Calculated properties

r²SCAN gives the 99Ru Mössbauer parameters of TiRu<sub>4</sub>Si<sub>3</sub> [Pmmm] a mean isomer shift against Ru metal of -0.38 mm/s.